Computed values

## Sr4WFe3O12 in P4/mmm, tetragonal
MS2 results
magnetic moment: 4.03 μB/formula unit

## Hf24FeGe15 in Imm2, orthorhombic
DFT (r2SCAN) results
magnetic moment: 0.00 μB/formula unit